tetragonal gold monochloride (AuCl) (I4/mmm) by optB88-vdW -> unit cell volume 174.8 Å³, number of atoms in the cell 8
rutile titania by SevenNet-0 (machine-learned potential) -> unit cell volume 64.21 Å³, number of formula units Z 2
NbZr3C4 (Pmmm) by r2SCAN -> unit cell volume 100.4 Å³, number of atoms in the cell 8, volume per atom 12.56 Å³
ZnIn2GeO6 (P-6m2) by LDA -> unit cell volume (Z = 1) 116.8 Å³
antiperovskite La<sub>3</sub>InN by SCAN -> unit cell volume (Z = 1) 134.2 Å³
monoclinic Pd<sub>8</sub>GaGe<sub>2</sub> (C2/m) by r2SCAN -> unit cell volume 331.3 Å³, number of formula units Z 2
cubic americium monotelluride (AmTe) (Fm-3m) by r2SCAN -> unit cell volume (Z = 4) 271.7 Å³
orthorhombic ZrSn<sub>2</sub> (Fddd) by r2SCAN -> unit cell volume 547.9 Å³, number of formula units Z 8
monoclinic Cd<sub>3</sub>ZnTe<sub>2</sub>Se<sub>2</sub> (Pm) by PBEsol -> unit cell volume 234.7 Å³, number of formula units Z 1
orthorhombic HoPt<sub>4</sub> (Cmmm) by r2SCAN -> unit cell volume 333.2 Å³, number of atoms in the cell 20
monoclinic CaMgO<sub>4</sub> (P2<sub>1</sub>/c) by r2SCAN -> unit cell volume 133.1 Å³, number of atoms in the cell 12, volume per atom 11.09 Å³
hexagonal CaAg<sub>2</sub> (P6/mmm) by SevenNet-0 (machine-learned potential) -> unit cell volume 72.38 Å³, number of atoms in the cell 3, volume per atom 24.13 Å³